formula, symmetry, system, theory, remark, result
GaLa5Zn4, P4/mmm, -, r²SCAN, "metallic, and in good metals electrons carry most of the heat", bulk over shear modulus 1.88; longitudinal sound speed 3.64 km/s; transverse sound speed 2.03 km/s; mean sound speed 2.26 km/s; Debye temperature 226 K; minimum lattice thermal conductivity 0.48 W/(m K)
RuSc6Zn3, P21/m, -, r²SCAN, -, mean Bader basin volume (Sc) 12.9 Å³; mean Bader basin volume (Ru) 32.3 Å³; mean Bader basin volume (Zn) 27.4 Å³
"P4/nmm WO3(001)/Fd-3m Si(110), lattice match 3", -, -, r²SCAN+rVV10, -, work of separation 1.48 J/m²; shortest distance across 1.68 Å; interface dipole 1.64 eV
B2Rh5Sc3, P4/mbm, "(210) surface, Rh2B2-terminated, with Rh beneath", r²SCAN, -, work function 4.53 eV
Nb2PS10, P21212, "point defect N_S, 4c site (0.06, 0.62, 0.4), most favorable growth conditions for this defect", r²SCAN+rVV10 with HSE06 band edges, -, formation energy with Fermi level at valence band top (charge 0) 1.93 eV; formation energy with Fermi level at valence band top (charge -1) 2.96 eV
C2H8NO2P, P21/c, -, r²SCAN+rVV10 shifted to the HSE06 gap, -, refractive index at long wavelengths 1.60; electronic permittivity 2.55; refractive index at 589 nm 1.61; birefringence at long wavelengths 0.020; birefringence at 589 nm 0.020; Abbe number 69
MgPd2Pt2, Immm, -, optPBE-vdW, -, density of states within about 0.4 eV of the Fermi level 1.007 states/eV per atom
Cs3Po2S2Ta, Fmm2, -, PBEsol, -, energy of formation -0.92 eV per atom
Cd7S4Se3, Imm2, -, HSE06, -, calculated band gap 1.76 eV
Co4Ga11Mn9, Cm, -, r²SCAN, -, mean Bader basin volume (Mn) 12.9 Å³; mean Bader basin volume (Co) 12.8 Å³; mean Bader basin volume (Ga) 14.9 Å³
C2Fr2KO6, C2/m, -, r²SCAN, -, plasma frequency 0.34 eV; rms Fermi velocity 0.29 ×10⁵ m/s; resistivity times mean free path 126 ×10⁻¹⁶ Ω m²; lowest plasma frequency 0.26 eV; highest plasma frequency 0.38 eV; resistivity times mean free path along best axis 108 ×10⁻¹⁶ Ω m²
CaDyH6Re, F-43m, -, r²SCAN, -, highest NQR line (H) 0.047 MHz
"amorphous germanium-silicon-tellurium (29 at.% Ge, 28 at.% Si and 43 at.% Te)", -, -, r²SCAN+rVV10, a learned potential made the glass, density 4.678 g/cm³; Young's modulus 34.813 GPa; mean coordination 3.140; mean bond length 2.543 Å; formation energy 0.085 eV/atom
Al5CuS2Se6, R3m, -, PET-MAD-S 1.6 (machine-learned potential), -, lowest optical phonon at the zone centre (negative if imaginary) 88.62 cm⁻¹
C16H12Cl2HgN4O2, P-1, -, r²SCAN+rVV10, -, nearest neighbours (N–H) 1.04 Å; nearest neighbours (C–H) 1.08 Å; nearest neighbours (C–O) 1.25 Å; nearest neighbours (C–N) 1.30 Å; nearest neighbours (Hg–Cl) 2.37 Å
Sr5Cd2Sb5F, Cmcm, -, r²SCAN+rVV10, -, plasma frequency 0.80 eV; rms Fermi velocity 3.36 ×10⁵ m/s; resistivity times mean free path 275 ×10⁻¹⁶ Ω m²; lowest plasma frequency 0.19 eV; highest plasma frequency 1.07 eV; resistivity times mean free path along best axis 165 ×10⁻¹⁶ Ω m²
NiPd2AuAl4, R-3m, -, r²SCAN, -, mean interband ε2 from 800 to 2500 nm 5.5
AsP3S2Y6, C2/m, -, r²SCAN, -, energy of formation -2.06 eV per atom
"interface of NaTaO3 with LaAl0.5In0.5O3, (001) orientation, at the in-plane lattice constant of LaGaO3", -, -, a dielectric-dependent hybrid with spin–orbit coupling, -, hole barrier from the first layer into the second -0.299 eV; calculated first layer's gap 4.476 eV; calculated second layer's gap 6.461 eV
Zr2S3, R-3, -, r²SCAN, -, states at the Fermi level 0.40 per eV per atom
F6MgNiRb2, P4/mmm, -, r²SCAN+U, -, mean Bader charge (Rb) 0.90 e; mean Bader charge (Mg) 1.80 e; mean Bader charge (Ni) 1.50 e; mean Bader charge (F) -0.85 e
Bi3MnO7, Pm, -, r²SCAN, -, fastest magnon speed 4.9 km/s; slowest magnon speed 2.9 km/s
CoPd2Re, I4/mmm, -, PET-OMat-S (machine-learned potential), without LO-TO splitting, top optical phonon 252 cm⁻¹
CsMo3Se3, P63/m, conduction electrons, HSE06 with spin–orbit coupling, -, Seebeck coefficient at 600 K (doping 1e+18 per cm³) -3 μV/K; Seebeck coefficient at 600 K (doping 1e+19 per cm³) -5 μV/K; Seebeck coefficient at 600 K (doping 1e+20 per cm³) -6 μV/K; Seebeck coefficient at 600 K (doping 1e+21 per cm³) -35 μV/K
CaHfV2O8, I-4m2, -, r²SCAN, -, elastic constant (C11) 273 GPa; elastic constant (C12) 55.8 GPa; elastic constant (C13) 94.0 GPa; elastic constant (C33) 357 GPa; elastic constant (C44) 49.4 GPa; elastic constant (C66) 23.7 GPa
1L-WTeS/1L-Mo0.75W0.25S2, -, -, r²SCAN+rVV10 with HSE06 band edges, this method failed a lab check: barrier for holes, hole barrier from the lower sheet into the upper -0.140 eV
Ba5LaPt4, C2/m, -, r²SCAN, -, "electrons per atom (filled shells, Pt 5d) 9.4; band centre from the Fermi level (filled shells, Pt 5d) -2.93 eV"
AuLaSTe, Pbcm, "point defect I_S, 1 of 8 replaced", PBEsol, -, substitution energy 1.27 eV
(NH4)2Cu2P6O18·8H2O, P-1, -, r²SCAN+rVV10, -, elastic constant (C11) 81.8 GPa; elastic constant (C12) 22.2 GPa; elastic constant (C13) 19.9 GPa; elastic constant (C22) 60.4 GPa; elastic constant (C23) 26.5 GPa; elastic constant (C33) 70.5 GPa
Bi3InS6, P21/m, -, r²SCAN+rVV10, -, elastic constant (C46) 5.0 GPa
MgO12S3Sn, R3c, -, r²SCAN, -, gap slope with pressure 126 meV/GPa; calculated gap slope with log volume -4.66 eV; calculated least direct gap slope with log volume -4.66 eV; hydrostatic bulk modulus 37.0 GPa
MgMnO6Te, P-31c, -, r²SCAN+U, -, bulk over shear modulus 1.73; longitudinal sound speed 6.80 km/s; transverse sound speed 3.88 km/s; mean sound speed 4.32 km/s; Debye temperature 582 K; minimum lattice thermal conductivity 1.7 W/(m K)